Simulation summary

## hexagonal ScAgSn in P63mc
r2SCAN meta-GGA results
DOS(E_F): 0.17 per eV per atom

## BaRh2Sn2 in I4/mmm
r2SCAN meta-GGA results
DOS(E_F): 0.34 per eV per atom

## rhombohedral Y2Ni15Ru2 in R-3m
r2SCAN meta-GGA results
DOS(E_F): 0.97 per eV per atom

## orthorhombic Ba2Ag3Zn in Fmmm
r2SCAN meta-GGA results
DOS(E_F): 0.68 per eV per atom

## orthorhombic Ag2Ga3 in Fdd2
r2SCAN meta-GGA results
DOS(E_F): 0.30 per eV per atom

## tetragonal Zr4NbAu3 in P4/mmm
r2SCAN meta-GGA results
DOS(E_F): 0.95 per eV per atom

## Ba6PtAu5 in Cmmm
r2SCAN meta-GGA results
DOS(E_F): 0.75 per eV per atom

## hexagonal Pd3Al2 in P63/mmc
r2SCAN meta-GGA results
DOS(E_F): 0.23 per eV per atom

## Hf2TiNi3 in Pmmn
r2SCAN meta-GGA results
DOS(E_F): 0.63 per eV per atom

## orthorhombic Y2Ni5Pt5 in Pmmm
r2SCAN meta-GGA results
DOS(E_F): 0.66 per eV per atom

## orthorhombic FrAuGa in Cmce
r2SCAN meta-GGA results
DOS(E_F): 0.033 per eV per atom

## MnIr2Ga4 in R-3m
r2SCAN meta-GGA results
DOS(E_F): 0.25 per eV per atom

## hexagonal Y4C2SbS in P-6m2
r2SCAN meta-GGA results
DOS(E_F): 0.15 per eV per atom

## monoclinic Y2IrGe2 in C2/m
r2SCAN meta-GGA results
DOS(E_F): 0.39 per eV per atom

## hexagonal Sr2Rh12Ge7 in P-6
r2SCAN meta-GGA results
DOS(E_F): 0.49 per eV per atom

## hexagonal ZrAgGa in P-62m
r2SCAN meta-GGA results
DOS(E_F): 0.28 per eV per atom